DFT results

Ti2V4C5 (C2/m, No. 12) by r2SCAN -> volume of the conventional unit cell 669.2 Å³, number of formula units Z 6